1. lithium copper oxide LiCu3O3 in P4/mmm, No. 123: r²SCAN cell volume (14 atoms) 137.9 Å³
2. strontium silver antimonide SrAg3Sb2 in P-3m1, No. 164: r²SCAN cell volume 148.3 Å³, number of atoms in the cell 6
3. TaNb3Se8 in R3m: vdW-DF3-opt2 cell volume (hexagonal axes) 785.2 Å³, number of formula units Z 3
4. Hf2SnSiO8 in I-4m2, No. 119: PBE cell volume 292.1 Å³, number of formula units Z 2
5. barium strontium oxide BaSr4O5 in C2/m, No. 12: r2SCANh cell volume 357.8 Å³, number of formula units Z 2, volume per atom 17.89 Å³
6. rubidium lithium molybdenum fluoride Rb2LiMoF6 in Fm-3m, No. 225: HSE06 cell volume 593.3 Å³, number of formula units Z 4
7. intermetallic Y3CuZnAg in I4/mmm, No. 139: PET-OMAD-S (machine-learned potential) cell volume (Z = 4) 519.5 Å³
8. YNiCuZn in R3m: PBEsol cell volume (hexagonal axes) 197.2 Å³, number of atoms in the cell 12, volume per atom 16.43 Å³
9. rock-salt CrC: MACE-MPA-0 (machine-learned potential) cell volume (8 atoms) 64.84 Å³, volume per atom 8.105 Å³
10. intermetallic AlNb4 in C2/m, No. 12: r²SCAN cell volume 176.3 Å³, number of formula units Z 2
11. thiogallate-type CdAl2S4: r2SCAN+rVV10 cell volume 312.5 Å³, number of atoms in the cell 14, volume per atom 22.32 Å³
12. Ni3In2PBr in R3m: PBEsol cell volume (hexagonal axes, 21 atoms) 343.1 Å³
13. strontium yttrium telluride SrY5Te6 in C2/m, No. 12: r2SCAN+rVV10 cell volume 717.8 Å³, number of atoms in the cell 24
14. PbV2O7 in P21: r2SCAN+U cell volume (20 atoms) 342.2 Å³
15. CdHg2S2Se in R3m, No. 160: HSE06 cell volume (hexagonal axes, 18 atoms) 486.6 Å³
16. Gd2O2(SO4) in C2/c, No. 15: r²SCAN cell volume (Z = 4) 439.9 Å³, volume per atom 12.22 Å³